α-quartz-type GaAsO4 (P3121), Mo on As's site, in the growth that favours it most
functional: r2SCAN with HSE06 band edges
remark: further charges may be stable
formation energy with Fermi level in mid gap: -0.14 eV

Nb2Se9 (P-1), Nb vacancy, site 2i at 0.41 0.4 0.36, in the growth that favours it most
functional: r2SCAN+rVV10 with HSE06 band edges
remark: further charges may be stable
formation energy with Fermi level in mid gap: 1.43 eV

Bi2Se2S (R3m), S on Bi's site, site 3a at 0 0 0.2, in the growth that favours it most
functional: r2SCAN+rVV10 with HSE06 band edges
formation energy with Fermi level in mid gap: 1.10 eV

ZnGa3ON3 (P1), C on O's site, site 1a at 0.16 0.83 0.45, in equilibrium with the phases into which the crystal would decompose
functional: r2SCAN with HSE06 band edges
remark: further charges may be stable
formation energy with Fermi level in mid gap: 3.85 eV

In2GeSe (I-42d), Sn on In's site, in the growth that favours it most
functional: r2SCAN+rVV10 with HSE06 band edges
formation energy with Fermi level in mid gap: 0.37 eV

AsRuTa (F$\bar{4}$3m), Ge at the As position (Ge$_\text{As}$), at the defect's most favorable μ limit
functional: r2SCAN with HSE06 band edges
formation energy with Fermi level in mid gap: 0.34 eV

Al$_2$GeN$_4$Zn (I$\bar{4}$2m), Mg at the Al position (Mg$_\text{Al}$), atomic chemical potentials pinned by the products of host decomposition
functional: r2SCAN with HSE06 band edges
remark: further charges may be stable
formation energy with Fermi level in mid gap: 1.21 eV

Ca3SbBO3 (P63/mmc), Tm on Ca's site, site 2b at 0 0 0.25, in the growth that favours it most
functional: r2SCAN with HSE06 band edges
remark: further charges may be stable
formation energy with Fermi level in mid gap: 0.90 eV

rock-salt SrTe (Fm$\bar{3}$m), interstitial H (H$_\text{i}$), at the defect's most favorable μ limit
functional: r2SCAN+rVV10 with HSE06 band edges
remark: further charges may be stable
formation energy with Fermi level in mid gap: 2.22 eV

O$_7$S$_3$Si$_2$Y$_4$ (I4$_1$/amd), vacant S site (Va$_\text{S}$), at (0, 0.75, 0.12) on Wyckoff site 4a, growth optimized to form this defect
functional: r2SCAN with HSE06 band edges
remark: further charges may be stable
formation energy with Fermi level in mid gap: 0.16 eV

perovskite LaLuO$_3$, Zr at the La position (Zr$_\text{La}$), at the defect's most favorable μ limit
functional: r2SCAN with HSE06 band edges
formation energy with Fermi level in mid gap: 0.43 eV

As$_2$CaO$_6$ (P$\bar{3}$1m), vanadium at the Ca position, at the defect's most favorable μ limit
functional: r2SCAN with HSE06 band edges
remark: further charges may be stable
formation energy with Fermi level in mid gap: 1.52 eV

B$_6$Ba$_6$O$_{18}$SrZr (R$\bar{3}$), F at the O position (F$_\text{O}$), 18f position, fractional coordinates 0.04, 0.87, 0.16, synthesis conditions most favouring the defect
functional: r2SCAN with HSE06 band edges
remark: further charges may be stable
formation energy with Fermi level in mid gap: 0.50 eV

Ba3As2P4O16 (C2/c), O vacancy, site 8f at 0.18 0.16 0.46, in the growth that favours it most
functional: r2SCAN with HSE06 band edges
remark: further charges may be stable
formation energy with Fermi level in mid gap: 2.35 eV

SrZnPF (P4/nmm), Li on Sr's site, in the growth that favours it most
functional: r2SCAN with HSE06 band edges
formation energy with Fermi level in mid gap: 0.65 eV

NdMoO4Br (P-1), interstitial O, in the growth that favours it most
functional: r2SCAN with HSE06 band edges
remark: further charges may be stable
formation energy with Fermi level in mid gap: 3.28 eV